Simulation summary

| compound | space group | theory | remark | result |
|---|---|---|---|---|
| Ba2Ag2Te3 | No. 166 | r²SCAN+rVV10 | - | effective hole mass m_h* along the direction of largest mass 0.82 m₀; vertical energy spacing from the valence band edge to the next band below 0.00 eV; smallest vertical gap to the next band up among states near the conduction band edge 0.70 eV; minimum VB1–VB2 splitting over states near the VBM 0.00 eV; abs(E_c↑ − E_c↓) 0.00 eV; depth of the highest opposite-spin valence state below the valence band maximum 0.00 eV |
| LaBi3O4I4 | No. 38 | r2SCAN meta-GGA | or more | effective hole mass m_h* along the direction of largest mass 50 m₀ |
| Ge4As3P5 | Cm | r2SCAN meta-GGA | - | effective hole mass m_h* along the direction of largest mass 1.20 m₀; m*_DOS,h 1.41 m₀; vertical energy spacing from the valence band edge to the next band below 0.23 eV; minimum VB1–VB2 splitting over states near the VBM 0.05 eV; electron DOS effective mass m*_DOS (limited) 3.62 m₀ |
| ordered In0.5Ga0.5S | No. 186 | r2SCAN meta-GGA | - | effective hole mass m_h* along the direction of largest mass 3.42 m₀; vertical energy spacing from the valence band edge to the next band below 0.93 eV; smallest vertical gap to the next band up among states near the conduction band edge 0.39 eV; minimum VB1–VB2 splitting over states near the VBM 0.70 eV |
| WMoTe3Se | Pm | r2SCAN meta-GGA | - | effective hole mass m_h* along the direction of largest mass 14.77 m₀; vertical energy spacing from the valence band edge to the next band below 0.54 eV; smallest vertical gap to the next band up among states near the conduction band edge 0.02 eV; minimum VB1–VB2 splitting over states near the VBM 0.26 eV; mean m* of the heavier charge carrier (r²SCAN) 1.91 m₀; electron–hole directional contrast (r2SCAN) 11.4 |
| MgCd2MnTe4 | No. 121 | r²SCAN+rVV10 | - | effective hole mass m_h* along the direction of largest mass 2.31 m₀; vertical energy spacing from the valence band edge to the next band below 0.00 eV; smallest vertical gap to the next band up among states near the conduction band edge 0.21 eV; minimum VB1–VB2 splitting over states near the VBM 0.00 eV |
| AgMgInCl6 | No. 149 | r2SCAN meta-GGA | - | effective hole mass m_h* along the direction of largest mass 2.98 m₀; vertical energy spacing from the valence band edge to the next band below 0.00 eV; smallest vertical gap to the next band up among states near the conduction band edge 2.10 eV; minimum VB1–VB2 splitting over states near the VBM 0.00 eV; avg. in-plane m_h* from r2SCAN 2.98 m₀ |
| Rb2Cd2TeO6 | No. 12 | r2SCAN meta-GGA | - | effective hole mass m_h* along the direction of largest mass 35.94 m₀; vertical energy spacing from the valence band edge to the next band below 0.33 eV; smallest vertical gap to the next band up among states near the conduction band edge 3.30 eV; minimum VB1–VB2 splitting over states near the VBM 0.08 eV; abs(E_c↑ − E_c↓) 0.00 eV; depth of the highest opposite-spin valence state below the valence band maximum 0.00 eV |
| SrAu2GeS4 | No. 23 | DFT (PBE) | - | effective hole mass m_h* along the direction of largest mass 2.25 m₀; m*_DOS,h 0.87 m₀; vertical energy spacing from the valence band edge to the next band below 0.75 eV; minimum VB1–VB2 splitting over states near the VBM 0.67 eV |
| Si5H4 | Imm2 | r2SCAN meta-GGA | - | effective hole mass m_h* along the direction of largest mass 9.66 m₀; vertical energy spacing from the valence band edge to the next band below 0.22 eV; smallest vertical gap to the next band up among states near the conduction band edge 0.56 eV; minimum VB1–VB2 splitting over states near the VBM 0.18 eV |
| Ac2ZnGeO6 | No. 225 | r2SCAN meta-GGA | - | effective hole mass m_h* along the direction of largest mass 1.17 m₀; vertical energy spacing from the valence band edge to the next band below 0.00 eV; smallest vertical gap to the next band up among states near the conduction band edge 0.77 eV; minimum VB1–VB2 splitting over states near the VBM 0.00 eV |
| PbSnS2 | No. 26 | r2SCAN meta-GGA | - | effective hole mass m_h* along the direction of largest mass 2.22 m₀; vertical energy spacing from the valence band edge to the next band below 0.40 eV; smallest vertical gap to the next band up among states near the conduction band edge 0.72 eV; minimum VB1–VB2 splitting over states near the VBM 0.07 eV; mean m* of the heavier charge carrier (r²SCAN) 0.49 m₀ |
| Ga4GeSiS4 | No. 160 | r²SCAN+D4 | or more | effective hole mass m_h* along the direction of largest mass 50 m₀ |
| tetragonal Na2ZnSnS4 | - | r2SCAN meta-GGA | - | effective hole mass m_h* along the direction of largest mass 1.41 m₀; vertical energy spacing from the valence band edge to the next band below 0.40 eV; smallest vertical energy difference between the electron band and the next band near the CB edge 1.55 eV; minimum VB1–VB2 splitting over states near the VBM 0.32 eV; abs(E_c↑ − E_c↓) 0.00 eV; depth of the highest opposite-spin valence state below the valence band maximum 0.00 eV |
| K3CuO | No. 221 | r2SCAN meta-GGA | - | effective hole mass m_h* along the direction of largest mass 2.593 m₀; vertical energy spacing from the valence band edge to the next band below 0.00 eV; heavier-carrier mean m* 2.59 m₀ |
| MgTiN2 | No. 166 | r2SCAN meta-GGA | - | effective hole mass m_h* along the direction of largest mass 2.19 m₀; m*_DOS,h 1.00 m₀; vertical energy spacing from the valence band edge to the next band below 0.00 eV; minimum VB1–VB2 splitting over states near the VBM 0.00 eV; electron DOS effective mass m*_DOS (limited) 1.30 m₀ |